{"compound": "cobalt indium titanium telluride CoInTiTe3", "space_group": "P21/m", "method": "r2SCAN+rVV10", "mean electron mass [m_e]": 2.30}
{"compound": "Ge2In3RhSc2Y", "space_group": "Amm2", "method": "r²SCAN", "electrons per atom (filled shells, Ge 4p)": 3.2, "band centre from the Fermi level (filled shells, Ge 4p) [eV]": -3.28}
{"compound": "MnCu5 intermetallic", "space_group": "C2/m", "method": "r²SCAN", "calculated band gap [eV]": 0.0}
{"compound": "molybdenum germanide Mo9Ge", "space_group": "P21/c", "method": "r²SCAN", "energy of formation [eV/atom]": 0.0}
{"compound": "YHf2P3", "space_group": "P-3m1", "method": "r²SCAN", "colour CIELAB (L*)": 62, "colour CIELAB (a*)": 1, "colour CIELAB (b*)": -5, "colour CIELAB (C*)": 6}
{"compound": "MgPt3 intermetallic", "space_group": "Cmmm", "method": "r²SCAN", "colour CIELAB (L*)": 84, "colour CIELAB (a*)": 0.00, "colour CIELAB (b*)": 5, "colour CIELAB (C*)": 5}
{"compound": "IrZnGe2", "space_group": "Cmcm", "method": "r²SCAN", "mean Bader basin volume (Ir) [Å³]": 20.2, "mean Bader basin volume (Zn) [Å³]": 13.0, "mean Bader basin volume (Ge) [Å³]": 15.5}
{"compound": "AgGaHg2S2Se2", "space_group": "P1", "method": "PET-OMAD-S (machine-learned potential)", "lowest optical phonon at the zone centre (negative if imaginary) [cm⁻¹]": 20.07}